First-principles data

Zr<sub>4</sub>Pd<sub>3</sub>Pt (space group Pm, monoclinic) | r2SCAN | permittivity at 633 nm (ε1): -1.2 | permittivity at 633 nm (ε2): 20
TiSi<sub>2</sub>C<sub>3</sub> (space group P3m1, trigonal), under 10 GPa | r2SCAN | volume: 10.7 Å³/atom
CaPtSi (space group P2<sub>1</sub>/c, monoclinic) | r2SCAN | unscreened plasma energy of free electrons: 2.68 eV | least unscreened plasma energy over polarisations: 2.04 eV | lowest plasmon: 14.53 eV | plasmonic quality −ε1/ε2 at 633 nm: 0.10 | sunlight absorbed by an opaque piece: 47 % | daylight through a 10 nm film: 28 %
Sr<sub>2</sub>ScTiO<sub>6</sub> (space group C2/m, monoclinic) | r2SCAN | nearest neighbours (Ti–O): 1.95 Å | nearest neighbours (Sc–O): 2.07 Å | nearest neighbours (Sr–O): 2.61 Å